Computed values

Calculations on holes in the valence band of Zn2Sn2Sb3As (space group C2, monoclinic) with r²SCAN + spin-orbit coupling (remark: The undoped crystal's own electrons and holes change the coefficient by 10 μV/K or more up to 10¹⁸ per cm³ at 300 K, up to 10¹⁹ at 600 K and up to 10²⁰ at 900 K, and the second set's often at heavier doping and lower temperature too. Those values, of which some even have their sign reversed, hang on the gap, and on giving electrons and holes the same relaxation time. r2SCAN usually makes a gap too narrow. HSE06 gives these bands a gap of 0.35 eV) yield an absolute Seebeck coefficient S(T = 900 K) at doping level N = 1e+18 cm⁻³ of -67 uV/K, an absolute Seebeck coefficient S(T = 900 K) at doping level N = 1e+19 cm⁻³ of 13 uV/K and an absolute Seebeck coefficient S(T = 900 K) at doping level N = 1e+20 cm⁻³ of 171 uV/K.
Calculations on holes in Cu4TiTe4 (space group I-42m) with HSE06 + spin-orbit coupling yield an absolute Seebeck coefficient S(T = 900 K) at doping level N = 1e+18 cm⁻³ of 722 uV/K, an absolute Seebeck coefficient S(T = 900 K) at doping level N = 1e+19 cm⁻³ of 525 uV/K, an absolute Seebeck coefficient S(T = 900 K) at doping level N = 1e+20 cm⁻³ of 333 uV/K and an absolute Seebeck coefficient S(T = 900 K) at doping level N = 1e+21 cm⁻³ of 167 uV/K.
With HSE06 + spin-orbit coupling, we obtain for electrons in SrZrO3 (space group Pnma) an absolute Seebeck coefficient S(T = 900 K) at doping level N = 1e+18 cm⁻³ of -713 uV/K, an absolute Seebeck coefficient S(T = 900 K) at doping level N = 1e+19 cm⁻³ of -515 uV/K, an absolute Seebeck coefficient S(T = 900 K) at doping level N = 1e+20 cm⁻³ of -322 uV/K and an absolute Seebeck coefficient S(T = 900 K) at doping level N = 1e+21 cm⁻³ of -152 uV/K.
Calculations on holes in the valence band of RuAl2 (space group I4/mmm, tetragonal) with HSE06 + spin-orbit coupling yield an absolute Seebeck coefficient S(T = 900 K) at doping level N = 1e+18 cm⁻³ of 198 uV/K, an absolute Seebeck coefficient S(T = 900 K) at doping level N = 1e+19 cm⁻³ of 260 uV/K, an absolute Seebeck coefficient S(T = 900 K) at doping level N = 1e+20 cm⁻³ of 216 uV/K and an absolute Seebeck coefficient S(T = 900 K) at doping level N = 1e+21 cm⁻³ of 105 uV/K.
Calculations on free carriers (electrons) in Mg2ZnF6 (space group Pnnm, orthorhombic) with r²SCAN + spin-orbit coupling yield an absolute Seebeck coefficient S(T = 900 K) at doping level N = 1e+18 cm⁻³ of -561 uV/K, an absolute Seebeck coefficient S(T = 900 K) at doping level N = 1e+19 cm⁻³ of -364 uV/K and an absolute Seebeck coefficient S(T = 900 K) at doping level N = 1e+20 cm⁻³ of -178 uV/K.
With r²SCAN + spin-orbit coupling, we obtain for holes in the valence band of Mg2InTaO6 (space group R3, rhombohedral) an absolute Seebeck coefficient S(T = 900 K) at doping level N = 1e+18 cm⁻³ of 864 uV/K, an absolute Seebeck coefficient S(T = 900 K) at doping level N = 1e+19 cm⁻³ of 666 uV/K, an absolute Seebeck coefficient S(T = 900 K) at doping level N = 1e+20 cm⁻³ of 468 uV/K and an absolute Seebeck coefficient S(T = 900 K) at doping level N = 1e+21 cm⁻³ of 271 uV/K.
Calculations on holes in the valence band of Cs2HgPdCl6 (space group I4/mmm, tetragonal) with r²SCAN + spin-orbit coupling (remark: The undoped crystal's own electrons and holes change the coefficient by 10 μV/K or more up to 10¹⁸ per cm³ at 900 K, and the second set's often at heavier doping and lower temperature too. Those values hang on the gap, and on giving electrons and holes the same relaxation time. r2SCAN usually makes a gap too narrow. HSE06 gives these bands a gap of 2.15 eV) yield an absolute Seebeck coefficient S(T = 900 K) at doping level N = 1e+18 cm⁻³ of 528 uV/K, an absolute Seebeck coefficient S(T = 900 K) at doping level N = 1e+19 cm⁻³ of 527 uV/K, an absolute Seebeck coefficient S(T = 900 K) at doping level N = 1e+20 cm⁻³ of 333 uV/K and an absolute Seebeck coefficient S(T = 900 K) at doping level N = 1e+21 cm⁻³ of 138 uV/K.
With r²SCAN + spin-orbit coupling, we obtain for free carriers (electrons) in KAg2PS4 (space group I-42m, tetragonal) an absolute Seebeck coefficient S(T = 900 K) at doping level N = 1e+18 cm⁻³ of -475 uV/K, an absolute Seebeck coefficient S(T = 900 K) at doping level N = 1e+19 cm⁻³ of -282 uV/K and an absolute Seebeck coefficient S(T = 900 K) at doping level N = 1e+20 cm⁻³ of -126 uV/K.
Calculations on holes in the valence band of potassium metatitanate (space group Cmcm, orthorhombic) with r²SCAN + spin-orbit coupling yield an absolute Seebeck coefficient S(T = 900 K) at doping level N = 1e+18 cm⁻³ of 833 uV/K, an absolute Seebeck coefficient S(T = 900 K) at doping level N = 1e+19 cm⁻³ of 635 uV/K, an absolute Seebeck coefficient S(T = 900 K) at doping level N = 1e+20 cm⁻³ of 437 uV/K and an absolute Seebeck coefficient S(T = 900 K) at doping level N = 1e+21 cm⁻³ of 240 uV/K.
With r²SCAN + spin-orbit coupling, we obtain for holes in the valence band of Ba2SrWO6 (space group R-3, rhombohedral) an absolute Seebeck coefficient S(T = 900 K) at doping level N = 1e+18 cm⁻³ of 885 uV/K, an absolute Seebeck coefficient S(T = 900 K) at doping level N = 1e+19 cm⁻³ of 687 uV/K, an absolute Seebeck coefficient S(T = 900 K) at doping level N = 1e+20 cm⁻³ of 488 uV/K and an absolute Seebeck coefficient S(T = 900 K) at doping level N = 1e+21 cm⁻³ of 290 uV/K.
With HSE06 + spin-orbit coupling, we obtain for electrons in SrCl2·6H2O (space group P321) an absolute Seebeck coefficient S(T = 900 K) at doping level N = 1e+18 cm⁻³ of -537 uV/K, an absolute Seebeck coefficient S(T = 900 K) at doping level N = 1e+19 cm⁻³ of -341 uV/K and an absolute Seebeck coefficient S(T = 900 K) at doping level N = 1e+20 cm⁻³ of -158 uV/K.
Calculations on free carriers (electrons) in Tl2TeCl6 (space group Fm-3m, cubic) with HSE06 + spin-orbit coupling yield an absolute Seebeck coefficient S(T = 900 K) at doping level N = 1e+18 cm⁻³ of -696 uV/K, an absolute Seebeck coefficient S(T = 900 K) at doping level N = 1e+19 cm⁻³ of -498 uV/K, an absolute Seebeck coefficient S(T = 900 K) at doping level N = 1e+20 cm⁻³ of -301 uV/K and an absolute Seebeck coefficient S(T = 900 K) at doping level N = 1e+21 cm⁻³ of -115 uV/K.
Calculations on holes in the valence band of Bi4GeTe7 (space group P-3m1, trigonal) with r²SCAN + spin-orbit coupling (remark: The undoped crystal's own electrons and holes change the coefficient by 10 μV/K or more up to 10¹⁹ per cm³ at 300 K, up to 10²⁰ at 600 K and up to 10²⁰ at 900 K, and the second set's often at heavier doping and lower temperature too. Those values hang on the gap, and on giving electrons and holes the same relaxation time. r2SCAN can close a real gap. HSE06 gives these bands a gap of 0.01 eV) yield an absolute Seebeck coefficient S(T = 900 K) at doping level N = 1e+20 cm⁻³ of 127 uV/K.
Calculations on holes in SrAg2Ge2 (space group I4/mmm) with r²SCAN + spin-orbit coupling (remark: The undoped crystal's own electrons and holes change the coefficient by 10 μV/K or more up to 10²⁰ per cm³ at 300 K, up to 10²¹ at 600 K and up to 10²¹ at 900 K, and the second set's often at heavier doping and lower temperature too. Those values hang on the overlap, and on giving electrons and holes the same relaxation time. r2SCAN can close a real gap) yield an absolute Seebeck coefficient S(T = 900 K) at doping level N = 1e+18 cm⁻³ of 5 uV/K, an absolute Seebeck coefficient S(T = 900 K) at doping level N = 1e+19 cm⁻³ of 5 uV/K, an absolute Seebeck coefficient S(T = 900 K) at doping level N = 1e+20 cm⁻³ of 5 uV/K and an absolute Seebeck coefficient S(T = 900 K) at doping level N = 1e+21 cm⁻³ of 5 uV/K.
Calculations on holes in the valence band of SrSm2Al2O7 (space group I4/mmm, tetragonal) with r²SCAN + spin-orbit coupling yield an absolute Seebeck coefficient S(T = 900 K) at doping level N = 1e+18 cm⁻³ of 819 uV/K, an absolute Seebeck coefficient S(T = 900 K) at doping level N = 1e+19 cm⁻³ of 621 uV/K, an absolute Seebeck coefficient S(T = 900 K) at doping level N = 1e+20 cm⁻³ of 424 uV/K and an absolute Seebeck coefficient S(T = 900 K) at doping level N = 1e+21 cm⁻³ of 239 uV/K.
With r²SCAN + spin-orbit coupling, we obtain for free carriers (electrons) in LaGaOS2 (space group Pbcm, orthorhombic) an absolute Seebeck coefficient S(T = 900 K) at doping level N = 1e+18 cm⁻³ of -638 uV/K, an absolute Seebeck coefficient S(T = 900 K) at doping level N = 1e+19 cm⁻³ of -440 uV/K, an absolute Seebeck coefficient S(T = 900 K) at doping level N = 1e+20 cm⁻³ of -248 uV/K and an absolute Seebeck coefficient S(T = 900 K) at doping level N = 1e+21 cm⁻³ of -91 uV/K.
With r²SCAN + spin-orbit coupling, we obtain for electrons in CaRu2P2 (space group I4/mmm) (remark: The undoped crystal's own electrons and holes change the coefficient by 10 μV/K or more up to 10²¹ per cm³ at 300 K, up to 10²¹ at 600 K and up to 10²¹ at 900 K, and the second set's often at heavier doping and lower temperature too. Those values hang on the overlap, and on giving electrons and holes the same relaxation time. r2SCAN can close a real gap. HSE06 gives these bands no gap) an absolute Seebeck coefficient S(T = 900 K) at doping level N = 1e+18 cm⁻³ of -2 uV/K, an absolute Seebeck coefficient S(T = 900 K) at doping level N = 1e+19 cm⁻³ of -2 uV/K, an absolute Seebeck coefficient S(T = 900 K) at doping level N = 1e+20 cm⁻³ of -2 uV/K and an absolute Seebeck coefficient S(T = 900 K) at doping level N = 1e+21 cm⁻³ of -2 uV/K.
Calculations on electrons in Mg2ZnO3 (space group Cmc21) with HSE06 + spin-orbit coupling yield an absolute Seebeck coefficient S(T = 900 K) at doping level N = 1e+18 cm⁻³ of -500 uV/K, an absolute Seebeck coefficient S(T = 900 K) at doping level N = 1e+19 cm⁻³ of -304 uV/K and an absolute Seebeck coefficient S(T = 900 K) at doping level N = 1e+20 cm⁻³ of -130 uV/K.
With HSE06 + spin-orbit coupling, we obtain for holes in the valence band of Zn3Ta2O8 (space group C2/c, monoclinic) an absolute Seebeck coefficient S(T = 900 K) at doping level N = 1e+18 cm⁻³ of 847 uV/K, an absolute Seebeck coefficient S(T = 900 K) at doping level N = 1e+19 cm⁻³ of 649 uV/K, an absolute Seebeck coefficient S(T = 900 K) at doping level N = 1e+20 cm⁻³ of 450 uV/K and an absolute Seebeck coefficient S(T = 900 K) at doping level N = 1e+21 cm⁻³ of 252 uV/K.
With HSE06 + spin-orbit coupling, we obtain for holes in the valence band of Sc6TeO12 (space group R-3, rhombohedral) an absolute Seebeck coefficient S(T = 900 K) at doping level N = 1e+18 cm⁻³ of 871 uV/K, an absolute Seebeck coefficient S(T = 900 K) at doping level N = 1e+19 cm⁻³ of 673 uV/K, an absolute Seebeck coefficient S(T = 900 K) at doping level N = 1e+20 cm⁻³ of 475 uV/K and an absolute Seebeck coefficient S(T = 900 K) at doping level N = 1e+21 cm⁻³ of 277 uV/K.
With r²SCAN + spin-orbit coupling, we obtain for holes in the valence band of wurtzite-stannite CZTS (remark: The undoped crystal's own electrons and holes change the coefficient by 10 μV/K or more up to 10¹⁹ per cm³ at 600 K and up to 10²⁰ at 900 K, and the second set's often at heavier doping and lower temperature too. Those values, of which some even have their sign reversed, hang on the gap, and on giving electrons and holes the same relaxation time. r2SCAN usually makes a gap too narrow. HSE06 gives these bands a gap of 1.22 eV) an absolute Seebeck coefficient S(T = 900 K) at doping level N = 1e+18 cm⁻³ of -153 uV/K, an absolute Seebeck coefficient S(T = 900 K) at doping level N = 1e+19 cm⁻³ of 105 uV/K, an absolute Seebeck coefficient S(T = 900 K) at doping level N = 1e+20 cm⁻³ of 318 uV/K and an absolute Seebeck coefficient S(T = 900 K) at doping level N = 1e+21 cm⁻³ of 160 uV/K.
Calculations on free carriers (electrons) in trigonal lithium potassium sulfate with r²SCAN + spin-orbit coupling yield an absolute Seebeck coefficient S(T = 900 K) at doping level N = 1e+18 cm⁻³ of -572 uV/K, an absolute Seebeck coefficient S(T = 900 K) at doping level N = 1e+19 cm⁻³ of -375 uV/K and an absolute Seebeck coefficient S(T = 900 K) at doping level N = 1e+20 cm⁻³ of -187 uV/K.
Calculations on holes in the valence band of CaCdSn (space group P-62m, hexagonal) with r²SCAN + spin-orbit coupling (remark: The undoped crystal's own electrons and holes change the coefficient by 10 μV/K or more up to 10²⁰ per cm³ at 300 K, up to 10²⁰ at 600 K and up to 10²⁰ at 900 K, and the second set's often at heavier doping and lower temperature too. Those values, of which some even have their sign reversed, hang on the overlap, and on giving electrons and holes the same relaxation time. r2SCAN can close a real gap. HSE06 gives these bands no gap) yield an absolute Seebeck coefficient S(T = 900 K) at doping level N = 1e+18 cm⁻³ of -76 uV/K, an absolute Seebeck coefficient S(T = 900 K) at doping level N = 1e+19 cm⁻³ of -75 uV/K, an absolute Seebeck coefficient S(T = 900 K) at doping level N = 1e+20 cm⁻³ of -62 uV/K and an absolute Seebeck coefficient S(T = 900 K) at doping level N = 1e+21 cm⁻³ of 56 uV/K.
Calculations on electrons in SrBiO3 (space group R-3c) with HSE06 + spin-orbit coupling yield an absolute Seebeck coefficient S(T = 900 K) at doping level N = 1e+18 cm⁻³ of 7 uV/K, an absolute Seebeck coefficient S(T = 900 K) at doping level N = 1e+19 cm⁻³ of 7 uV/K, an absolute Seebeck coefficient S(T = 900 K) at doping level N = 1e+20 cm⁻³ of 7 uV/K and an absolute Seebeck coefficient S(T = 900 K) at doping level N = 1e+21 cm⁻³ of 2 uV/K.